formula & space group & functional & E$_{f}$ [eV/atom] & observed \\
\hline
beta-TiCl3 & P63/mcm & r2SCAN+U+rVV10 & -1.87 & TiCl3 (phase not stated): formation enthalpy -172.3 kcal/mol (298 K, reduction equilibria) \\